- Ca2NiIr3Ga4 (P-4m2): r²SCAN formation energy relative to the convex hull 3 meV atom⁻¹, E_coh 4.78 eV atom⁻¹, density of states at the Fermi energy 0.34 per eV per atom, bare Sommerfeld coefficient 8.0 mJ/(mol K²), ρ 9.33 g/cm³, energy of formation including the spin-orbit interaction -0.604 eV atom⁻¹
- Ir3Sn4 (R-3m): r²SCAN formation energy relative to the convex hull 30 meV atom⁻¹, E_coh 5.16 eV atom⁻¹, density of states at the Fermi energy 0.38 per eV per atom, bare Sommerfeld coefficient 6.16 mJ/(mol K²), ρ 12.27 g/cm³, energy of formation including the spin-orbit interaction -0.224 eV atom⁻¹
- Ca2Rh5AgB2 (P4/mbm): r²SCAN formation energy relative to the convex hull 75 meV atom⁻¹, E_coh 5.13 eV atom⁻¹, density of states at the Fermi energy 0.40 per eV per atom, bare Sommerfeld coefficient 9.5 mJ/(mol K²), ρ 8.33 g/cm³
- MgTi4InC2 (P-6m2): r²SCAN formation energy relative to the convex hull 21 meV atom⁻¹, E_coh 5.42 eV atom⁻¹, density of states at the Fermi energy 0.45 per eV per atom, bare Sommerfeld coefficient 8.56 mJ/(mol K²), ρ 4.82 g/cm³
- SrRu2Ge2 (I4/mmm): r²SCAN formation energy relative to the convex hull 0.0 meV atom⁻¹, E_coh 4.98 eV atom⁻¹, density of states at the Fermi energy 0.36 per eV per atom, bare Sommerfeld coefficient 4.25 mJ/(mol K²), ρ 7.50 g/cm³
- LaIrPtSn2 (P4/nmm): r²SCAN formation energy relative to the convex hull 23 meV atom⁻¹, E_coh 5.47 eV atom⁻¹, density of states at the Fermi energy 0.56 per eV per atom, bare Sommerfeld coefficient 6.60 mJ/(mol K²), ρ 11.3 g/cm³, energy of formation including the spin-orbit interaction -0.797 eV atom⁻¹
- Ba2Zn3InGe4 (P-4m2): r²SCAN formation energy relative to the convex hull 19 meV atom⁻¹, E_coh 3.07 eV atom⁻¹, density of states at the Fermi energy 0.21 per eV per atom, bare Sommerfeld coefficient 5.0 mJ/(mol K²), ρ 6.38 g/cm³
- Fe2CoRh (P4/mmm): r²SCAN formation energy relative to the convex hull 36 meV atom⁻¹, E_coh 5.07 eV atom⁻¹, density of states at the Fermi energy 0.63 per eV per atom, bare Sommerfeld coefficient 5.96 mJ/(mol K²), ρ 9.05 g/cm³
- NbS3 (Cmcm): r²SCAN+rVV10 formation energy relative to the convex hull 54 meV atom⁻¹, E_coh 4.92 eV atom⁻¹, density of states at the Fermi energy 0.27 per eV per atom, bare Sommerfeld coefficient 2.56 mJ/(mol K²), ρ 4.27 g/cm³ [experimental value: NbS3 (distorted ZrSe3 type, P-1): density = 4.143 g/cm³]
- Ba2In5Al3 (P-4m2): r²SCAN formation energy relative to the convex hull 15 meV atom⁻¹, E_coh 3.10 eV atom⁻¹, density of states at the Fermi energy 0.21 per eV per atom, bare Sommerfeld coefficient 5.0 mJ/(mol K²), ρ 5.60 g/cm³
- Ti4Fe3Cu (P4/mmm): r²SCAN formation energy relative to the convex hull 25 meV atom⁻¹, E_coh 4.76 eV atom⁻¹, density of states at the Fermi energy 0.71 per eV per atom, bare Sommerfeld coefficient 13.36 mJ/(mol K²), ρ 6.49 g/cm³
- CaCuZn2 (Cmcm): r²SCAN formation energy relative to the convex hull 22 meV atom⁻¹, E_coh 2.47 eV atom⁻¹, density of states at the Fermi energy 0.41 per eV per atom, bare Sommerfeld coefficient 3.84 mJ/(mol K²), ρ 5.28 g/cm³